- Cs8HfMo6O24 (space group C2/m): r²SCAN formation energy -2.4 eV per atom
- Cu3La2NiSb4 (space group P-4m2): r²SCAN resistivity times mean free path along worst axis 84.8 ×10⁻¹⁶ Ω m²
- GaLi6N4Sc (space group I2_13): r²SCAN calculated band gap 3.1 eV
- AlCuSSe (space group Cc), negative charge carriers (e⁻): HSE06 + spin-orbit coupling highest power factor over relaxation time (300 K) 7.1 ×10¹⁰ W/(m K² s), highest power factor over relaxation time (600 K) 24 ×10¹⁰ W/(m K² s), highest power factor over relaxation time (900 K) 45 ×10¹⁰ W/(m K² s)
- CuAlTeSe (space group Cc), electrons: HSE06 + spin-orbit coupling highest power factor over relaxation time (300 K) 11 ×10¹⁰ W/(m K² s), highest power factor over relaxation time (600 K) 40 ×10¹⁰ W/(m K² s), highest power factor over relaxation time (900 K) 77 ×10¹⁰ W/(m K² s)
- AgHf2Zn (space group P4mm): r²SCAN calculated band gap with spin-orbit coupling 0.00 eV
- Hf3Zr4P8 (space group C2/m): r²SCAN calculated band gap 0.0 eV
- YAuAl3 (space group I4mm), (001) surface, ending in Y over Al and, on the other side, ending in Au over 2 Al: r²SCAN mean surface energy 1.54 J/m², mean tensile surface stress averaged over directions -0.7 N/m
- CuMoF6 (space group R-3): r²SCAN density of states within about 0.2 eV of the Fermi level 0.533 states/eV per atom, spin polarisation near the Fermi level 100 %, largest spin moment on one atom 1.391 μB
- CrNi5 (space group P-62m), (10-10) facet, 7.4 Å film: GGA-PBEsol mean distance to the nearest neighbour 2.396 Å, distance between the film's outermost nuclei 6.055 Å, shortest distance between two atoms 2.382 Å
- rock-salt NdSb(100)/cubic InP(110): r2SCAN+rVV10 (remark: this method failed a lab check: work of separation) work of separation 0.632 J/m²
- O6Si2TlY (space group C2/c): r²SCAN mean electron effective mass 1.30 electron masses
- Pd2Si/AlN(000-1): r2SCAN with HSE06 band edges (remark: this method failed its lab check) electron barrier 3.34 eV, hole barrier 2.27 eV
- Rh3PdZn4 (space group P4/mmm): r²SCAN colour CIELAB (L*) 78, colour CIELAB (a*) 0.00, colour CIELAB (b*) 1, colour CIELAB (C*) 1
- Ba6I2Se3 (space group C2/m): r2SCAN+rVV10 volume 42 Å³ per atom
- KCa12Si4O18(SO4)2F (space group R-3m): r²SCAN energy above hull 0.0 meV/atom, cohesive energy 5.80 eV/atom, density 3.08 g/cm³ [lab value: density = 2.92 g/cm³ (nabimusaite, trigonal, directly measured)]
- As2La6PS3 (space group C2/m): r2SCAN+rVV10 nearest neighbours (La–P) 2.97 Å, nearest neighbours (La–S) 2.99 Å, nearest neighbours (La–As) 3.01 Å
- Nb2CrZn (space group P4/mmm), on the lattice of Nb2MoZn: r²SCAN (remark: without LO-TO splitting) highest zone-center phonon frequency 248 cm⁻¹
- Cd4SeTe3 (space group R3m), substitutional fluorine on the selenium site (FSe): HSE transition level above valence band (+1/0) 1.18 eV, transition level below conduction band (+1/0) 0.01 eV
- CoNiRh (space group I4mm): r²SCAN site moments (Co) 2.14 μB, site moments (Ni) 0.90 μB, site moments (Rh) 0.84 μB
- gallium monosulfide (space group R-3m), substitutional cobalt on the gallium site (CoGa), 1 in 14: r2SCAN+rVV10 net spin moment of the cell 2 μB, largest spin moment on one atom 1.972 μB
- rhombohedral B13C2(0001)/tetragonal CuAl2(110): r2SCAN+rVV10 work of separation 3.02 J/m², shortest distance across 2.09 Å, contact potential 0.465 eV
- Bi4F2OSr8 (space group I4/mmm), (101) facet, SrO termination above Sr, from the bulk band edges: r2SCAN+rVV10 surface ionization energy 2.5 eV
- Fe3Cm(BO3)4 (space group R32): r2SCAN+U shifted to the HSE06 gap onset of direct absorption at 1 per μm 3.83 eV, calculated onset above band gap 0.09 eV, onset of direct absorption at 10 per μm 4.14 eV, direct absorption at 589 nm 0.00 per μm, efficiency of an ideal solar cell 0.5 μm thick by direct absorption 0.2 %